Computed values

Compound; Space group; Case; Method; Remark; Defect formation energy with EF halfway between the VBM and CBM [eV]
Na5Nd4Si4O16F; I-4, tetragonal; fluorine vacancy, in the growth that favours it most; r2SCAN with HSE06 band edges; further charges may be stable; -1.04
hafnium sulfide (HfS3); P2_1/m, monoclinic; hafnium vacancy, in the growth that favours it most; r2SCAN+rVV10 with HSE06 band edges; -; 2.90
AgAlTeSe; I2_12_12_1, orthorhombic; silicon replacing aluminum, in the growth that favours it most; r2SCAN+rVV10 with HSE06 band edges; -; 0.63
cubic FeSe2; -; iodine replacing selenium, in the growth that favours it most; r2SCAN with HSE06 band edges; -; 2.24
alpha-Li5AlO4; -; hydrogen interstitial defect, in the growth that favours it most; r2SCAN with HSE06 band edges; -; 1.46
AgCuGeSe3; Cc, monoclinic; nickel replacing copper, in the growth that favours it most; r2SCAN with HSE06 band edges; -; 0.62
beta-KBiS2; -; antisite bismuth on the potassium sublattice, in the growth that favours it most; r2SCAN+rVV10 with HSE06 band edges; further charges may be stable; -0.60
silver cadmium gallium selenide (AgCd2GaSe4); I-42m, tetragonal; thulium replacing cadmium, in the growth that favours it most; r2SCAN+rVV10 with HSE06 band edges; -; 1.06
K2AgSb3O9; Pn-3; Ho on Ag's site, in the growth that favours it most; r2SCAN with HSE06 band edges; further charges may be stable; 1.57
Ba3SnP3; P21/c; Ge on P's site, site 4e at 0.34 0.03 0.08, in the growth that favours it most; r2SCAN+rVV10 with HSE06 band edges; further charges may be stable; 0.91
KAgO; I4/mmm; N on O's site, in the growth that favours it most; r2SCAN with HSE06 band edges; -; 3.40
magnesium tin selenide (Mg4SnSe6); Cc, monoclinic; hydrogen interstitial defect, in the growth that favours it most; r2SCAN+rVV10 with HSE06 band edges; -; 1.28
Ag2HgGeTe2S2; C2, monoclinic; nitrogen replacing sulfur, in the growth that favours it most; r2SCAN+rVV10 with HSE06 band edges; -; 2.91
zinc beryllium selenide (ZnBeSe2); I-42d, tetragonal; aluminum replacing beryllium, in the growth that favours it most; r2SCAN with HSE06 band edges; -; 0.28
PtSnTe; Pca21; Se on Te's site, in the growth that favours it most; r2SCAN with HSE06 band edges; -; 0.17
yttrium scandium indium selenide (YSc2In3Se6); C2/m, monoclinic; hydrogen interstitial defect, in the growth that favours it most; r2SCAN+rVV10 with HSE06 band edges; -; 1.23
strontium titanium nitride (SrTiN2); P4/nmm, tetragonal; lanthanum replacing strontium, in the growth that favours it most; r2SCAN with HSE06 band edges; "further charges may be stable; Its formation energy is below zero at every Fermi level, so either the crystal takes up this defect in bulk, or a competing phase that would limit it isn't listed"; -1.13
barium lanthanum zinc sulfide (BaLa2ZnS5); I4/mcm, tetragonal; dysprosium replacing lanthanum, in the growth that favours it most; r2SCAN with HSE06 band edges; -; 0.51
Be5Te3Se2; I-4m2; interstitial Be, in the growth that favours it most; r2SCAN with HSE06 band edges; further charges may be stable; 3.57
Ga8SbAs7; F-43m, cubic; interstitial antimony, in the growth that favours it most; r2SCAN with HSE06 band edges; -; 3.83
cubic Mg3P2; -; interstitial phosphorus, in the growth that favours it most; r2SCAN with HSE06 band edges; further charges may be stable; 1.71
Mg2HgCdSe4; I-42m; Mg vacancy, in the growth that favours it most; r2SCAN+rVV10 with HSE06 band edges; further charges may be stable; 1.75
barium bismuth oxide (Ba5Bi2O10); Cc, monoclinic; tin replacing bismuth, site 4a at 0.02 0.35 0.7, in equilibrium with the phases into which the crystal would decompose; r2SCAN with HSE06 band edges; further charges may be stable; 0.80
Ba5Se4S; Immm; La on Ba's site, site 4i at 0 0 0.4, in the growth that favours it most; r2SCAN+rVV10 with HSE06 band edges; -; -0.86
calcium titanium oxide (Ca2Ti3O8); C2/m, monoclinic; calcium vacancy, in the growth that favours it most; r2SCAN with HSE06 band edges; further charges may be stable; 2.11
defect chalcopyrite CdAl2Te4; I-4; Mg on Al's site, site 2c at 0 0.5 0.25, in the growth that favours it most; r2SCAN+rVV10 with HSE06 band edges; further charges may be stable; 0.14
AuGeAs; C2; Se on As's site, in the growth that favours it most; r2SCAN with HSE06 band edges; -; 0.35
magnesium zinc oxide (Mg3ZnO4); Cm, monoclinic; holmium replacing zinc, in the growth that favours it most; r2SCAN with HSE06 band edges; further charges may be stable; 0.25
BiS2; C2/m; F on S's site, site 4i at 0.16 0 0.84, in the growth that favours it most; r2SCAN+rVV10 with HSE06 band edges; -; 0.86
2H-CuScO2; -; interstitial copper, in the growth that favours it most; r2SCAN with HSE06 band edges; further charges may be stable; 2.29
15R-SiC; R3m; B on C's site, site 3a at 0 0 0.05, in the growth that favours it most; r2SCAN with HSE06 band edges; further charges may be stable; 1.47
yttrium phosphide (YP5); P2_1/m, monoclinic; nitrogen replacing phosphorus, site 2e at 0.28 0.25 0.89, in the growth that favours it most; r2SCAN with HSE06 band edges; -; 1.58